Simulation summary

When Cs2ZrMo3O12 (C2/c) is calculated with hybrid DFT (HSE06), the optical dielectric constant is 2.91, the refractive index is 1.71, the Δn is 0.065, the reflectance R (hν < E_g) is 0.068 and the electronic contribution to the polarizability is 33.0 Å³ per formula unit. When C3H3LiMnO6 (P213) is calculated with hybrid DFT (HSE06), the optical dielectric constant is 2.28, the refractive index is 1.51, the Δn is 0.000, the reflectance R (hν < E_g) is 0.041 and the electronic contribution to the polarizability is 11.6 Å³ per formula unit. We ran hybrid DFT (HSE06) on Na2Ca3Si3O10 (C2/c) and found that its optical dielectric constant is 2.56, its refractive index is 1.60, its Δn is 0.033, its reflectance R (hν < E_g) is 0.053 and its electronic contribution to the polarizability is 19.3 Å³ per formula unit. We ran hybrid DFT (HSE06) on CuSe2O5 (copper diselenite) (C2/c) and found that its optical dielectric constant is 3.63, its refractive index is 1.91, its Δn is 0.135, its reflectance R (hν < E_g) is 0.097 and its electronic contribution to the polarizability is 12.1 Å³ per formula unit.